Calculated properties

Crystal & Symmetry & Case & Method & Result \\
\hline
ordered LuW$_{0.5}$Mo$_{0.5}$ & P4mm & on the lattice of Sc2WMo & WC & mean density of states in a window of roughly ±0.2 eV centred on E$_{F}$ 0.753 states/eV per atom; ⟨v$_{F}$⟩ 3.841 10⁵ m/s \\
TaNbCo$_{5}$Ni & P4/mmm & - & r2SCAN-L & mean density of states in a window of roughly ±0.2 eV centred on E$_{F}$ 0.909 states/eV per atom \\
AgTlO$_{2}$ & R$\bar{3}$m & - & r2SCAN & mean density of states in a window of roughly ±0.2 eV centred on E$_{F}$ 0.225 states/eV per atom; ⟨v$_{F}$⟩ 2.112 10⁵ m/s \\
iron diboride & - & (10$\bar{1}$0)-oriented film, about 10 Å thick, with Ru for the outermost Fe & PBEsol & mean density of states in a window of roughly ±0.2 eV centred on E$_{F}$ 0.369 states/eV per atom \\